Simulation summary

Compound  Symmetry  Theory  Remark  Energy of mixing from MgGeO3 and ZnGeO3 in the C2/c structure [meV/atom]
Ge₂MgO₆Zn  C2/c, monoclinic  rMS-RPBEl  doubtful: it includes the strain energy of another functional's geometry  -3.708